Compound & Space group & Theory & Calculated E$_g$ [eV] \\
\hline
GaAl7O12 & R-3 & HSE06 hybrid DFT & 7.4 \\